Calculated properties

crystal & space group & theory & unit cell volume [Å³] & number of formula units Z & volume per atom [Å³] \\
\hline
Rb2PdSSe & #44 & PET-OMat-S (machine-learned potential) & 288.6 & 2 & 28.86 \\